## La<sub>2</sub>MnCo<sub>3</sub>Ge<sub>4</sub> (C222)
HSEsol results
magnetization M: 1.0 Bohr magnetons per atom

## MgMn2SSe2 (Imm2), on the lattice of MgZn2SSe2
PBEsol results
magnetization M: 1.6 Bohr magnetons per atom

## Ce1 Fe2 Zn3 (P6/mmm, hexagonal)
PBEsol results
remark: doubtful
magnetization M: 0.0 Bohr magnetons per atom

## Sc<sub>5</sub>Ti<sub>4</sub>N<sub>7</sub> (P-3m1)
r2SCAN results
magnetization M: 0.0 Bohr magnetons per atom

## Li<sub>3</sub>MnV(PO<sub>4</sub>)<sub>2</sub>F<sub>2</sub> (P-1)
r²SCAN+U results
magnetization M: 0.0 Bohr magnetons per atom

## Ti8TaNb6 (R-3)
r2SCAN results
magnetization M: 0.0 Bohr magnetons per atom

## Sc<sub>2</sub>PtGe<sub>2</sub> (C2/m)
r2SCAN results
magnetization M: 0.0 Bohr magnetons per atom

## HfAgSn<sub>2</sub> (I4/mmm)
r2SCAN results
magnetization M: 0.0 Bohr magnetons per atom

## Ba<sub>2</sub>LaTeO<sub>6</sub> (C2/m)
r2SCAN results
magnetization M: 0.1 Bohr magnetons per atom

## cubic LaCoO<sub>3</sub>
PBEsol results
remark: doubtful
magnetization M: 0.3 Bohr magnetons per atom
measured: LaCoO3 (perovskite, pseudocubic): saturation moment per atom = 0.7 μB (10 K, per Co, at 25 kOe in plane; epitaxial film, tensile-strained on SrTiO3/Si(100), SQUID magnetometry)

## Cs<sub>2</sub>AgCeBr<sub>6</sub> (Fm-3m)
r²SCAN+U results
magnetization M: 0.1 Bohr magnetons per atom

## Mg<sub>15</sub>V (P-6m2)
r2SCAN results
magnetization M: 0.0 Bohr magnetons per atom

## In<sub>2</sub>NpI<sub>4</sub>Br<sub>2</sub> (C2/m)
r²SCAN+rVV10 results
magnetization M: 0.3 Bohr magnetons per atom

## C<sub>17</sub>H<sub>11</sub>Cl<sub>2</sub>CuHgN<sub>5</sub> (P-1)
r²SCAN+rVV10 results
magnetization M: 0.0 Bohr magnetons per atom

## GaV4N3 (P63/mmc)
r2SCAN results
magnetization M: 0.0 Bohr magnetons per atom

## PaPSe (I4/mmm)
r2SCAN results
magnetization M: 0.0 Bohr magnetons per atom